Simulation summary

DFT-LDA gives SSc in P6_3/mmc, hexagonal a volume of the conventional unit cell (Z = 2) of 67.40 Å³.
GGA-PBEsol predicts that Y2SSe2 in C2/m has a volume of the unit cell (Z = 4) of 533.6 Å³.
GGA-PBEsol predicts that FeNiPt2 in P4/mmm, tetragonal has a volume of the conventional unit cell of 52.70 Å³ and a number of formula units Z of 1.
r²SCAN+rVV10 predicts that La3O3Se in R-3, rhombohedral has a unit cell volume (hexagonal axes) of 911.4 Å³, a number of atoms in the cell of 42 and a volume per atom of 21.70 Å³.